CdAl2SeS3 [P1] | r²SCAN | unit cell volume 165.0 Å³ | number of formula units Z 1
ordered Ba0.5Ca0.5PS3 [Pc] | GGA-PBE | unit cell volume 499.8 Å³ | number of atoms in the cell 20 | volume per atom 24.99 Å³
CaInO [P4/mmm] | r²SCAN | unit cell volume 169.1 Å³ | number of atoms in the cell 9 | volume per atom 18.79 Å³
GaTaO3 [R3m] | HSE | unit cell volume (hexagonal axes, 15 atoms) 191.4 Å³
P2Te3 [C2/m] | rev-vdW-DF2 (remark: doubtful: it relaxed to a cell whose proportions differ from the given one's by over 8%) | unit cell volume 260.5 Å³ | number of formula units Z 2
In4Ga3Sb3As4 [R3m] | PET-OMAD-S (machine-learned potential) | unit cell volume (hexagonal axes) 1195 Å³ | number of formula units Z 3 | volume per atom 28.45 Å³
ordered Al0.5Ga0.5P0.75As0.25 [Pm] | r²SCAN | unit cell volume 169.2 Å³ | number of atoms in the cell 8 | volume per atom 21.15 Å³
CaTl2Cl4 [C2/m] | r²SCAN | unit cell volume (Z = 2) 420.7 Å³